Calculated properties

Q: What does DD-r2SCANH with spin-orbit coupling give for Cd$_{2}$In$_{2}$Te$_{5}$ (cadmium indium telluride) (space group C2)?
A: The DD-r²SCANH direct–fundamental gap difference E$_{g}$,dir − E$_{g}$ is 0.00 eV.